Calculated properties

Q: What does r2SCAN give for huntite-type thulium aluminum borate?
A: The strongest Raman line is 1023 cm-1, the strongest Raman line percent of area is 30, the strongest Raman line efficiency is 11 ×10⁻⁹ per cm per sr, the total Raman efficiency is 38 ×10⁻⁹ per cm per sr and the mean electronic permittivity is 3.07.

Task: estimate the r2SCAN result for sodium tetrachloropalladate (#130).
Answer: strongest Raman line 297 cm-1, strongest Raman line percent of area 45, strongest Raman line efficiency 400 ×10⁻⁹ per cm per sr, total Raman efficiency 900 ×10⁻⁹ per cm per sr and mean electronic permittivity 2.93

Q: What does r2SCAN give for MgGa2GeN4 (I-42m)?
A: The strongest Raman line is 582 cm-1, the strongest Raman line percent of area is 25, the strongest Raman line efficiency is 48 ×10⁻⁹ per cm per sr, the total Raman efficiency is 190 ×10⁻⁹ per cm per sr and the mean electronic permittivity is 5.13.

Task: estimate the r2SCAN+rVV10 and r2SCAN result for La₃AlS₆ (#36).
Answer: strongest Raman line 237 cm-1, strongest Raman line percent of area 6, strongest Raman line efficiency 88 ×10⁻⁹ per cm per sr, total Raman efficiency 1400 ×10⁻⁹ per cm per sr and mean electronic permittivity 5.54

Q: What does r2SCAN give for barium chlorate (#43)?
A: The strongest Raman line is 941 cm-1, the strongest Raman line percent of area is 23, the strongest Raman line efficiency is 92 ×10⁻⁹ per cm per sr, the total Raman efficiency is 400 ×10⁻⁹ per cm per sr and the mean electronic permittivity is 2.52.